First-principles data

We ran r2SCAN on AgCd$_2$InSe$_4$ (I-42m, #121) and found that its volume of the conventional unit cell (Z = 2) is 455.4 Å³.
We ran PBEsol on double perovskite La$_2$FeCoO$_6$ (R-3, #148) and found that its volume of the conventional unit cell (hexagonal axes) is 334.8 Å³ and its number of formula units Z is 3.